crystal  space group  functional  result
LaPd2Si  Pnma, #62  DFT-r2SCAN  Pd quadrupolar coupling constant C_Q (absolute value) 149 MHz; frequency of the uppermost Pd NQR line 39.5 MHz; Si-site V_zz 2.12 ×10²¹ V/m²; (V_xx − V_yy)/V_zz at the Si site 0.86
TaMoNi14  P4/mmm, #123  DFT-r2SCAN  Mo quadrupolar coupling constant C_Q (absolute value) 0.698 MHz; frequency of the uppermost Mo NQR line 0.210 MHz
Hf2CuIn  I4/mmm, #139  DFT-r2SCAN  In quadrupolar coupling constant C_Q (absolute value) 6.54 MHz; frequency of the uppermost In NQR line 1.09 MHz
CaB2N2H10  C2  r2SCAN+rVV10  B quadrupolar coupling constant C_Q (absolute value) 0.266 MHz; frequency of the uppermost B NQR line 0.136 MHz; N-site V_zz -7.08 ×10²¹ V/m²; (V_xx − V_yy)/V_zz at the N site 0.36; N quadrupolar coupling constant C_Q (absolute value) 3.50 MHz; frequency of the uppermost N NQR line 2.94 MHz